{"formula": "triclinic AgZn3GaS5", "sg": "P1, #1", "case": "F incorporated on the S sublattice, 1a site, fractional coordinates 0.1, 0.13, 0.4, growth limit where the defect forms most readily", "xc": "r2SCAN with HSE06 band edges", "E_form (EF at midgap) [eV]": 1.48}
{"formula": "C20H14CdN16S2", "sg": "P-1", "xc": "HSE06", "theoretical smallest direct band-gap energy Eg,dir [eV]": 3.71, "theoretical band gap with SOC [eV]": 3.67}
{"formula": "monoclinic Rb5EuMo4O16", "sg": "P2/m, #10", "xc": "r2SCAN", "average volume of rubidium atoms by Bader partitioning [Å^3]": 25.0, "average volume of europium atoms by Bader partitioning [Å^3]": 16.1, "average volume of molybdenum atoms by Bader partitioning [Å^3]": 11.0, "average volume of oxygen atoms by Bader partitioning [Å^3]": 17.6}
{"formula": "tetragonal Lu5Si4", "sg": "P41212, #92", "xc": "r2SCAN", "density [g/cm³]": 8.63, "decomposition energy ΔEd (compound minus competing phases) [meV/atom]": 20, "cohesive energy per atom [eV/atom]": 5.27, "D(EF) [per eV per atom]": 0.54, "observed": "Lu5Si4 (phase not stated): density = 8.658 g/cm³ (X-ray)"}